Ni2Rb3KO4 in Amm2 by SevenNet-l3i5 (machine-learned potential) → cell volume (20 atoms) 457.2 Å³
Ni3Rh5 in Cmm2 by PBE → cell volume 207.9 Å³, number of atoms in the cell 16
B1 HfN by HSE06 → cell volume 92.42 Å³, number of formula units Z 4
Ga2Pd in Fm-3m by r2SCAN → cell volume (Z = 4) 207.5 Å³
RuVN in P4/nmm by LDA → cell volume 60.24 Å³, number of formula units Z 2
CaPbF6 in R-3 by PET-MAD-S 1.6 (machine-learned potential) → cell volume (hexagonal axes, 24 atoms) 414.2 Å³
AuLi3 in Fm-3m by PET-MAD-S 1.6 (machine-learned potential) → cell volume 245.1 Å³, number of atoms in the cell 16
SnGe2SiO8 in Cmm2 by PET-MAD-S 1.6 (machine-learned potential) → cell volume (24 atoms) 230.1 Å³
Nb2LiNaO6 in R3 by r2SCAN → cell volume (hexagonal axes) 340.9 Å³, number of atoms in the cell 30, volume per atom 11.36 Å³
Ga2In2AsSb3 in Pmm2 by PBEsol → cell volume 239.5 Å³, number of formula units Z 1
Cu2PtSc2 in I4/mmm by r2SCAN+rVV10 → cell volume (10 atoms) 158.3 Å³
In5AlAs3Bi3 in P3m1 by r2SCAN → cell volume (Z = 1) 387.4 Å³